{"compound": "Ni5Si3", "space_group": "C2/c", "method": "r²SCAN", "total magnetic moment [μB/formula unit]": 0.00}
{"compound": "EuMgH4", "space_group": "Cmc21", "method": "r²SCAN", "net magnetic moment [μB per formula unit]": 7.00}
{"compound": "GdNi", "space_group": "Cmcm", "method": "HSEsol", "magnetic moment [μB per formula unit]": 7.4}
{"compound": "NaCoV2O6", "space_group": "C2/m", "method": "PBE+U", "remark": "another spin order may be lower", "total magnetic moment per formula unit [μB]": 2.0}
{"compound": "Ag2BiF7", "space_group": "C2/c", "method": "r2SCAN+rVV10", "net magnetic moment [μB per formula unit]": 0.00}
{"compound": "Cs2HgNbBr6", "space_group": "R-3m", "method": "r2SCAN+rVV10", "total spin moment per formula unit [μB]": 1.0}
{"compound": "Ir2NbNiTi2", "space_group": "Pmma", "method": "GGA-PBE", "magnetic moment [μB per formula unit]": 0.00}
{"compound": "CoNdSi3", "space_group": "I4mm", "method": "HSE", "remark": "other calculations of this phase find no net moment", "magnetic moment [μB/formula unit]": 3.38}
{"compound": "SrSn2As2", "space_group": "R-3m", "method": "r²SCAN", "total magnetic moment per formula unit [μB]": 0.00}
{"compound": "Fe53P", "space_group": "R32", "method": "r²SCAN", "total spin moment per formula unit [μB]": 145.3}
{"compound": "double perovskite CaMoO6Sr2", "method": "r²SCAN", "net magnetic moment [μB per formula unit]": 0.00}
{"compound": "KTlRuF6", "space_group": "I-4m2", "method": "r²SCAN", "magnetic moment [μB per formula unit]": 0.00}